Simulation summary

r²SCAN+rVV10 gives a-Si0.9Zr0.1O0.959N0.694 (remark: a learned potential made the glass) a high-frequency dielectric constant of 3.29 and an εs of 7.21.

r²SCAN+rVV10 gives amorphous Si55Zr25Ti20 oxide (remark: a learned potential made the glass) a high-frequency dielectric constant of 3.17 and an εs of 10.0.

r²SCAN+rVV10 predicts that a-(ZnO)0.474(SnO2)0.37(Ga2O3)0.156 (remark: a learned potential made the glass) has a high-frequency dielectric constant of 4.01 and an εs of 13.5.

r²SCAN+rVV10 gives amorphous Nb35La34Zr31 oxide (remark: a learned potential made the glass) a high-frequency dielectric constant of 4.48 and an εs of 26.1.

r²SCAN+rVV10 predicts that amorphous Al35Hf24Si24Zr17 oxynitride with 9% N (remark: a learned potential made the glass) has a high-frequency dielectric constant of 3.63 and an εs of 13.4.

r²SCAN+rVV10 gives a-(ZrO2)0.568(Al2O3)0.183(HfO2)0.249 (remark: a learned potential made the glass) a high-frequency dielectric constant of 4.08 and an εs of 18.1.

r²SCAN+rVV10 gives a-(Bi2O3)0.504(WO3)0.496 (remark: a learned potential made the glass; the cells have voids) a high-frequency dielectric constant of 4.50 and an εs of 26.8.

r²SCAN+rVV10 gives a-(SiO2)0.942(Y2O3)0.058 (remark: a learned potential made the glass; the cells have voids) a high-frequency dielectric constant of 2.32 and an εs of 4.94.

r²SCAN+rVV10 predicts that amorphous Ga50Zn50 oxide (remark: a learned potential made the glass) has a high-frequency dielectric constant of 3.76 and an εs of 11.7.